Computed values

- MgHg2ZnTe4 (space group P-4m2): DFT-r2SCAN cell volume 265.6 Å³, number of formula units Z 1
- RuAuF6 (space group R-3m): DFT-PBEsol volume of the unit cell (hexagonal axes, 24 atoms) 315.1 Å³